1. Pt9ScTi2 (space group P4/mmm): r2SCAN density of electronic states at εF 0.31 per eV per atom
2. Mo3RuV4 (space group P4/mmm): r2SCAN density of electronic states at εF 0.51 per eV per atom
3. Ga2Mn5V (space group I4/mmm): r2SCAN density of electronic states at εF 0.48 per eV per atom
4. BaSr5Ag6 (space group Cmmm): r2SCAN density of electronic states at εF 0.83 per eV per atom
5. CuNiScZr (space group Amm2): r2SCAN density of electronic states at εF 0.73 per eV per atom
6. Sb2ScY3 (space group Ibam): r2SCAN+rVV10 density of electronic states at εF 0.63 per eV per atom
7. La2Ni3Zn5 (space group P-4m2): r2SCAN density of electronic states at εF 0.51 per eV per atom
8. La3ZrSb5 (space group P63/mcm): r2SCAN+rVV10 density of electronic states at εF 0.35 per eV per atom
9. Zr4CoSn (space group P4/mcc): r2SCAN density of electronic states at εF 0.87 per eV per atom
10. AlB2-type B2Nb (space group P6/mmm): r2SCAN density of electronic states at εF 0.33 per eV per atom
11. GaRu2Y5 (space group I4/mcm): r2SCAN density of electronic states at εF 0.69 per eV per atom
12. BiNaS4Sn2 (space group Fmm2): r2SCAN density of electronic states at εF 0.017 per eV per atom